tetragonal Al2CrO4 (No. 141) by r²SCAN+U -> volume 9.7 Å³ per atom
monoclinic Ga3Al (No. 8) by r2SCAN meta-GGA -> volume 19.3 Å³ per atom